Calculated properties

Calculations on the tetragonal PbTiO3 (210)/SnSe (010) [Cmcm] interface with r2SCAN+rVV10 yield a work of separation (WoS) of 0.73 J/m², a minimum distance across the interface d_min of 2.19 angstrom and an interface dipole of -0.60 eV.
With r2SCAN+rVV10, we obtain for the Nb3Te4 (10-10)/CdTe (110) interface (remark: this method failed a lab check: work of separation) a work of separation (WoS) of 0.660 J/m².
Calculations on Fm-3m InTe(111) on R-3m RbNdSe2(0001) with r2SCAN+rVV10 (remark: this method failed a lab check: work of separation) yield a work of separation (WoS) of 0.32 J/m².
With r2SCAN+rVV10, we obtain for F-43m BeS(110) on P-3m1 CaMg2Bi2(10-11) a work of separation (WoS) of 0.29 J/m², a minimum distance across the interface d_min of 2.57 angstrom and an interface dipole of 0.07 eV.
Calculations on the Al (111)/Ni2In3 (0001) interface with r2SCAN+rVV10 yield a work of separation (WoS) of 1.60 J/m², a minimum distance across the interface d_min of 2.56 angstrom and a contact potential difference Φ(Al) − Φ(Ni2In3) of -0.160 eV.
With r2SCAN+rVV10, we obtain for the SrTiO3 (110)/perovskite CaSnO3 (001) interface, coincidence cell 3 a work of separation (WoS) of 2.89 J/m², a minimum distance across the interface d_min of 1.97 angstrom and an interface dipole of -0.125 eV.
Calculations on Sn(100) on Ta2B(101) (CuAl2 structure) with r2SCAN+rVV10 yield an interfacial cleavage energy of 3.02 J/m², a work of adhesion (capped at twice the metal surface energy) of 1.19 J/m², a Young contact angle θ_Y of 0 deg and an interfacial distance of 1.94 angstrom.
Calculations on the Ni2In3 (0001)/cubic ZnS (110) interface with r2SCAN+rVV10 (remark: this method failed a lab check: work of separation) yield a work of separation (WoS) of 0.774 J/m².
Calculations on the CuAl2 (110)/SrSnO3 (010) interface with r2SCAN+rVV10 (remark: this method failed a lab check: work of separation) yield a work of separation (WoS) of 2.70 J/m².